DFT-PBEsol gives Hf1 O8 Ti2 V1 (space group #6) (remark: another spin order may be lower) a net magnetic moment per formula unit of 1.00 μB.

DFT-PBEsol gives B20 manganese monosilicide a total magnetic moment of 0.91 μB/formula unit.

DFT-PBEsol predicts that Fe2 Hf1 Pd9 (space group #164) (remark: not the ground state) has a total spin moment per formula unit of 8.59 μB.

DFT-r2SCAN gives Fe1 Ni1 Pt6 (space group #139) (remark: another spin order may be lower) a magnetic moment of 6.47 μB per formula unit.

DFT-PBE gives Fe1 Ni1 (space group #12) a net moment per formula unit of 3.25 μB.

PBEsol+D3(BJ) gives Au1 Bi1 Ce1 Sb1 (space group #25) (remark: another spin order may be lower) a net moment per formula unit of 0.54 μB.

r²SCAN+U gives WO2 (space group P42/mnm) a magnetic moment per formula unit of 2.00 μB.

DFT-r2SCAN gives Br8 K2 Sr3 (space group #5) a magnetic moment per formula unit of 0.00 μB.

HSE06+D3 gives Li2 Mg1 Si1 Te4 (space group #82) a net magnetic moment of 0.00 μB/formula unit.

DFT-r2SCAN predicts that Be18NbWO22F3 (space group P1) has a net moment of 0.00 μB per formula unit.

DFT-r2SCAN predicts that Sr2Al6O11 (space group Pnnm) has a magnetic moment of 0.00 μB per formula unit.

DFT-r2SCAN gives Ga2 Os1 Y1 (space group #194) a net moment of 0.00 μB/formula unit.